| formula | space group | method | volume of the conventional unit cell (Z = 2) [Å³] | volume per atom [Å³] |
|---|---|---|---|---|
| Rb<sub>2</sub>CdF<sub>2</sub>I<sub>2</sub> | No. 139 | PBEsol | 391.8 | 27.98 |